DFT results

According to r²SCAN with HSE06 band edges, a H interstitial defect (H_i) in fischesserite (Ag3AuSe2) (at the chemical potential limit most favorable to the defect) has a defect formation energy with E_F halfway between the VBM and CBM of 1.47 eV. According to r²SCAN+rVV10 with HSE06 band edges, I at the Te position (I_Te) in BaCa5Te6 in C2/m (Wyckoff site 8j, x = 0.24, y = 0.33, z = 0.74, optimal growth conditions for forming the defect) (remark: further charges may be stable) has a defect formation energy with E_F halfway between the VBM and CBM of -0.77 eV.